Calculated properties

crystal, space group, functional, remark, total magnetization [μB per formula unit]
Mg5SiP2, "P63/mmc, no. 194", r²SCAN+rVV10, -, 0.00
YHfN2, "I41/amd, no. 141", r2SCAN, -, 0.00
Cu2Ge2O5, "P-1, no. 2", r2SCAN, -, 0.00
CrIr3Si4, R3, LDA, another spin order may be lower, 0.65
FeCoSb4, P2/m, r2SCAN, -, 1.04
Cs2RbRhF6, "Fm-3m, no. 225", r2SCAN, -, 0.00
Tl4MoO5, "C2, no. 5", r2SCAN, -, 0.00
Y4TaN5, "I4, no. 79", r2SCAN, -, 0.00
CsAg2CuSe3, "P42/mmc, no. 131", r²SCAN+rVV10, -, 0.00
Mg2MnBr6, "P-31m, no. 162", rVV10, other calculations of this phase find no net moment, 5.00
FePtCu2, "P4mm, no. 99", PBEsol, another spin order may be lower, 2.97
Ti3O5, "Cmc21, no. 36", r²SCAN+U, -, 0.00
Pt5Ag3, "R-3m, no. 166", BEEF-vdW, -, 0.00
SrMg2As2, "I4/mmm, no. 139", PBEsol, -, 0.00
K4Cd4W3MoTe8Cl12, R3, r2SCAN, -, 0.00
MgZn2GaN3, "R3m, no. 160", r2SCAN, -, 0.00
Fe3Al2Si3O12, Ia-3d, PBE+U, in its own antiferromagnetic order, 0.00
Li2RuO3, Immm, PBEsol, another spin order may be lower, 0.59
Ca2CrSiO7·3H2O, R3, r²SCAN+rVV10, -, 0.00
NiFe2Co, "P-6m2, no. 187", revTPSS, another spin order may be lower, 7.46
monoclinic W18O49, -, optB88-vdW, -, 0.00
Hf2ZrO6, "P-31m, no. 162", r2SCAN, -, 0.00
TiSiCSn, "P3m1, no. 156", PBEsol, -, 0.00